Calculated properties

| formula | space group | theory | calculated energy band gap [eV] |
|---|---|---|---|
| Pb2CdHgSn4Se8 | P2/m | HSE | 0.00 |
| Na2MgC2O6 | R-3, rhombohedral | r2SCAN0 | 7.94 |
| CaZn2Br6·6H2O | C2/m, monoclinic | r2SCAN+rVV10 | 4.25 |
| Ga2BeO4 | R-3, rhombohedral | HSE | 5.00 |